Calculated properties

Ta2O5 (ditantalum pentoxide) (space group I41/amd, tetragonal)
functional: an optimally tuned hybrid (PBE-based)
tuned short-range Hartree–Fock exchange fraction: 24.7 %
spread Ω of the Wannier function used in the optimal tuning: 1.18 Å²